Zr2IrPd (P21/m)
functional: r²SCAN
modulus of rigidity: 39.9 GPa
E: 111 GPa
Poisson's ratio ν: 0.39
density: 10.7 g/cc
bulk modulus: 161 GPa
universal anisotropy factor AU: 2.0